Simulation summary

Calculations on rhombohedral Gd6UO12 with DFT-r2SCAN yield a volume of the conventional unit cell (hexagonal axes) of 837.3 Å³ and a number of atoms in the cell of 57.

Calculations on Rb2TaNbO6 (P4/mmm) with DFT-PBE yield a volume of the unit cell of 134.8 Å³, a number of formula units Z of 1 and a volume per atom of 13.48 Å³.

With rev-vdW-DF2, we obtain for PbBiSe2I (R3m) a unit cell volume (hexagonal axes, 15 atoms) of 490.2 Å³.

Calculations on Cu2HgS2 (Amm2) with DFT-r2SCAN yield a volume of the conventional unit cell of 382.0 Å³ and a number of formula units Z of 4.

Calculations on BaNiSi (Cmce) with MACE-MPA-0 (machine-learned potential) yield a volume of the unit cell of 589.9 Å³, a number of formula units Z of 8 and a volume per atom of 24.58 Å³.

With r2SCAN0, we obtain for Sr3Nd4O9 (Cc) a volume of the conventional unit cell of 979.2 Å³ and a number of atoms in the cell of 64.

With PET-OMat-S+D3(BJ) (machine-learned potential), we obtain for SbH (Ama2) a volume of the unit cell of 155.1 Å³ and a number of atoms in the cell of 8.

Calculations on Sr4SnTe5 (I4/mmm) with DFT-HSE06 yield a unit-cell volume (Z = 2) of 731.0 Å³ and a volume per atom of 36.55 Å³.

Calculations on NaOH (P2_1/m) with r2SCAN+rVV10 yield a unit cell volume (6 atoms) of 58.20 Å³.

With LAK, we obtain for ScAl4N5 (Immm) a unit cell volume of 180.3 Å³ and a number of formula units Z of 2.

With MACE-MPA-0 (machine-learned potential), we obtain for Ni3Fe4 (I4/mmm) a unit-cell volume of 162.7 Å³ and a number of formula units Z of 2.

Calculations on PdSn2 (Fm-3m) with DFT-r2SCAN yield a volume of the unit cell of 272.2 Å³ and a number of atoms in the cell of 12.

With r2SCAN+rVV10, we obtain for Hg6As2BrCl2 (P-1) a conventional cell volume of 302.4 Å³ and a number of atoms in the cell of 11.

With WC, we obtain for wurtzite AlN a conventional cell volume of 42.21 Å³ and a number of formula units Z of 2.

Calculations on SrPb5S6 (C2/m) with r2SCAN0 yield a conventional cell volume (24 atoms) of 639.4 Å³ and a volume per atom of 26.64 Å³.

With BLYP, we obtain for SnSiGe2 (I-42d) a unit cell volume of 440.9 Å³, a number of atoms in the cell of 16 and a volume per atom of 27.56 Å³.

Calculations on Ga2NP (P-6m2) with DFT (LDA) (remark: doubtful: it relaxed to a cell whose proportions differ from the given one's by over 8%) yield a cell volume V of 66.43 Å³ and a number of atoms in the cell of 4.

With DFT-r2SCAN, we obtain for Hf2N (Pnnm) a unit cell volume (Z = 2) of 91.90 Å³ and a volume per atom of 15.32 Å³.

Calculations on MoFeB (Pmma) with DFT-r2SCAN yield a volume of the unit cell (Z = 6) of 189.4 Å³ and a volume per atom of 10.52 Å³.

Calculations on Ge5Si2C (P3m1) with MACE-MPA-0 (machine-learned potential) yield a unit-cell volume of 158.9 Å³ and a number of atoms in the cell of 8.

Calculations on InGaN2 (R-3m) with DFT-PBE yield a volume of the conventional unit cell (hexagonal axes, 12 atoms) of 136.7 Å³ and a volume per atom of 11.39 Å³.

Calculations on ZrIr3B2 (P6/mmm) with SevenNet-l3i5 (machine-learned potential) yield a conventional cell volume (6 atoms) of 79.25 Å³.

Calculations on Sr2AlAsO6 (Fm-3m) with SCAN0 yield a unit cell volume (40 atoms) of 419.3 Å³.

With r2SCAN+U, we obtain for Na3Ba2NpO6 (C2/m) a volume of the unit cell (24 atoms) of 409.7 Å³.

Calculations on Ca3CdF8 (Pm-3m) with DFT-r2SCAN yield a cell volume (Z = 1) of 161.0 Å³.

With SevenNet-0+D3(BJ) (machine-learned potential), we obtain for As5P3O12 (P1) (remark: doubtful: it relaxed to a cell whose proportions differ from the given one's by over 8%) a unit cell volume (Z = 1) of 295.0 Å³ and a volume per atom of 14.75 Å³.

Calculations on Na2InBO4 (I-4) with DFT (LDA) yield a unit-cell volume (Z = 2) of 181.9 Å³.

With DFT-r2SCAN, we obtain for La2RuGa12 (P4/nbm) a volume of the conventional unit cell of 587.4 Å³ and a number of formula units Z of 2.

With DFT-r2SCAN, we obtain for Sc3Ga2Al2N7 (R-3m) a volume of the unit cell (hexagonal axes) of 416.6 Å³ and a number of atoms in the cell of 42.

With DFT-r2SCAN, we obtain for Ga2Al2AsN3 (P3m1) a conventional cell volume of 113.5 Å³ and a number of formula units Z of 1.

Calculations on NiAs-type CrSb (P63/mmc) with DFT-PBEsol yield a volume of the unit cell of 77.30 Å³, a number of atoms in the cell of 4 and a volume per atom of 19.32 Å³.

Calculations on GdOs2Pd2B4 (P4_2) with PBE+U yield a unit cell volume of 235.3 Å³ and a number of atoms in the cell of 18.